[DFT (r2SCAN)] La2Sn3 intermetallic (P-1): mean net atomic charge of La from Bader analysis = 1.36 e, mean net atomic charge of Sn from Bader analysis = -0.91 e
[DFT (r2SCAN)] iron vanadium sulfide FeV3S6 (P6322): mean net atomic charge of Fe from Bader analysis = 1.12 e, mean net atomic charge of V from Bader analysis = 1.45 e, mean net atomic charge of S from Bader analysis = -0.91 e
[r2SCAN+U] strontium iron vanadium oxide Sr2FeVO6 (P4/mmm): mean net atomic charge of Sr from Bader analysis = 1.63 e, mean net atomic charge of Fe from Bader analysis = 1.90 e, mean net atomic charge of V from Bader analysis = 2.36 e, mean net atomic charge of O from Bader analysis = -1.25 e
[DFT (r2SCAN)] B2 Ge1 Ir5 Y2 (P4/mbm): mean net atomic charge of Y from Bader analysis = 1.75 e, mean net atomic charge of Ir from Bader analysis = -0.75 e, mean net atomic charge of Ge from Bader analysis = 0.33 e, mean net atomic charge of B from Bader analysis = -0.04 e
[r2SCAN+rVV10] sodium bismuth manganese selenide Na3Bi2MnSe6 (P-1): mean net atomic charge of Na from Bader analysis = 0.85 e, mean net atomic charge of Bi from Bader analysis = 1.18 e, mean net atomic charge of Mn from Bader analysis = 1.23 e, mean net atomic charge of Se from Bader analysis = -1.02 e
[r2SCAN+rVV10] Cs1 Cu1 Hf1 Se2 Te1 (P21/m): mean net atomic charge of Cs from Bader analysis = 0.78 e, mean net atomic charge of Cu from Bader analysis = 0.30 e, mean net atomic charge of Hf from Bader analysis = 2.00 e, mean net atomic charge of Te from Bader analysis = -0.93 e, mean net atomic charge of Se from Bader analysis = -1.07 e
[r2SCAN+rVV10] ordered Hg0.5Zn0.5Te (Pmc21): mean net atomic charge of Hg from Bader analysis = 0.17 e, mean net atomic charge of Zn from Bader analysis = 0.60 e, mean net atomic charge of Te from Bader analysis = -0.39 e
[DFT (r2SCAN)] Cu1 K1 O6 P2 (C2/c): mean net atomic charge of K from Bader analysis = 0.89 e, mean net atomic charge of Cu from Bader analysis = 0.72 e, mean net atomic charge of P from Bader analysis = 3.85 e, mean net atomic charge of O from Bader analysis = -1.55 e